Computed values

With r2SCAN, we obtain for HfAu4Al3 (R-3m, no. 166) a Fermi-level density of states g(E_F) in the presence of SOC of 0.29 per eV per atom.
Calculations on MgGa2SiN4 (I-42m, no. 121) (at 300 K) with r2SCAN yield a median MFP of heat-carrying phonons of 300 nm, a median velocity of the phonons responsible for heat conduction of 5.0 km s⁻¹ and a median lifetime of heat-carrying phonons of 50 ps.
Calculations on tetragonal Ta2B(101) grown on rhombohedral GeSb2Te4(0001) with r2SCAN+rVV10 yield a d_min (film–substrate) of 2.59 Å and an interface dipole barrier of -0.78 eV.
With r2SCAN, we obtain for HfCoSi2 (Immm, no. 71) a hafnium 5d density of states at the Fermi energy per eV per hafnium atom of 0.61, a cobalt 3d density of states at the Fermi energy per eV per cobalt atom of 0.82 and a silicon 3p density of states at the Fermi energy per eV per silicon atom of 0.17.
Calculations on Gd2GeO5 (Pnma, no. 62) with r2SCAN yield a mean phonon frequency ⟨ω⟩ for Gd atoms of 138 cm⁻¹, a mean phonon frequency ⟨ω⟩ for Ge atoms of 284 cm⁻¹ and a mean phonon frequency ⟨ω⟩ for O atoms of 433 cm⁻¹.
With HSE06, we obtain for TaRhAl2 (P4/mmm) (remark: doubtful) a ⟨v_F⟩ of 6.348 10⁵ m/s.
Calculations on a Ca-on-Al antisite defect in Ca3AlN3 (P2_1/c, no. 14) with r2SCAN with HSE06 band edges (remark: further charges may be stable) yield a N_unpaired (q = +3) of 2, a N_unpaired (q = 0) of 1 and a N_unpaired (q = -1) of 0.00.
With r2SCAN, we obtain for Na on BeTe(001) an interfacial energy of -1.80 J/m^2.